| Compound | Space group | System | Theory | Remark | Result |
|---|---|---|---|---|---|
| HfAsI | P3m1 | - | r2SCAN+D4 | - | minimum energy spacing between the highest and second-highest valence bands near the band edge 0.00 eV; hole effective mass in the lightest direction 0.67 m0; largest principal effective mass of holes 2.32 m0; energy separation between the highest and second-highest valence bands at the VBM k-point 0.20 eV; mean in-plane effective mass of holes m_h* 2.32 m0 |
| TaFe | Pm3̄m | - | r2SCAN | - | total magnetic moment per atom 0.49 Bohr magnetons per atom |
| HfZr₂N₃ | I4/mmm | - | PET-OMat-S (machine-learned potential) | - | lowest Γ-point phonon frequency excluding acoustic modes (imaginary reported as negative) 134.2 cm-1 |
| ordered Hg₀.₅Zn₀.₅S | P3m1 | - | PBEsol | doubtful | c-axis coefficient of thermal expansion (CTE) at room temperature 1.967 10⁻⁶/K |
| KNi₂O₄ | P2₁/m | - | r2SCAN+rVV10 | - | ρ 4.27 g cm⁻³; atomisation energy per atom 4.48 eV atom⁻¹ |
| Li₆CaHfO₆ | R3 | - | r2SCAN | - | formation energy -2.55 eV atom⁻¹ |
| YAg₂ | I4/mmm | - | AM05 | - | calculated E_gap 0.00 eV |
| Al(OH)F₂ | Cc | - | r2SCAN | - | atomic volume 8.6 Å³/atom |
| Li₄Zn₄PN₃ | P4̄3m | - | LAK | - | m_h* (harmonic average over directions) 0.292 m0 |
| KInH3 | Pm-3m | - | r2SCAN | - | atomic volume 15.0 Å³/atom |
| LiMgIrH6 | F-43m | no spin | r2SCAN | - | ρ 5.31 g cm⁻³; atomisation energy per atom 3.20 eV atom⁻¹ |
| LiMnAuAl | F-43m | - | r2SCAN | - | total magnetic moment per atom 1.00 Bohr magnetons per atom |